Crystal	Functional	Remark	Calculated slab gap [eV]
a-SiO2/largely crystalline HfO2 stack with a dipole layer of 75% Y/25% Gd oxide	r2SCAN with HSE06's opening	a learned potential made the glass; 4f levels left out	5.095
amorphous SiO2/largely crystalline HfO2 with a layer of Pa oxide at 3.6×10¹⁴ cations/cm²	r2SCAN with HSE06's opening	a learned potential made the glass; this method failed its lab check	4.112